cubic strontium stannate
functional: HSE06
cell volume V: 66.65 Å³
number of atoms in the cell: 5

Ca11Sb12O41 [#156]
functional: HSE06
cell volume: 827.5 Å³
number of atoms in the cell: 64

La5Bi3 [P63/mcm]
functional: PET-OMAD-S (machine-learned potential)
unit cell volume (Z = 2): 531.3 Å³

LaCu2 [#191]
functional: PET-OMat-S (machine-learned potential)
unit cell volume (Z = 1): 62.14 Å³

Sr2Ni4SiGe3 [#38]
functional: HSE03
volume of the conventional unit cell: 352.0 Å³
number of formula units Z: 2

Mg2InC [Cm]
functional: r2SCAN
unit cell volume (Z = 32): 2470 Å³

Nb3VP4 [#156]
functional: PBEsol
unit cell volume: 121.4 Å³
number of formula units Z: 1
volume per atom: 15.18 Å³

NaVSe2 [#166]
functional: r²SCAN+rVV10
volume of the unit cell (hexagonal axes): 247.2 Å³
number of formula units Z: 3

NbMo6Cr [#38]
functional: r2SCAN
unit cell volume (16 atoms): 247.5 Å³

Sn2CO2 [#119]
functional: SevenNet-l3i5 (machine-learned potential)
cell volume: 154.1 Å³
number of atoms in the cell: 10

KAgGe2H6 [#6]
functional: r²SCAN+rVV10
conventional cell volume (10 atoms): 164.2 Å³

Y3ZrTi2N6 [#12]
functional: vdW-DF3-opt1
cell volume V: 289.4 Å³
number of formula units Z: 2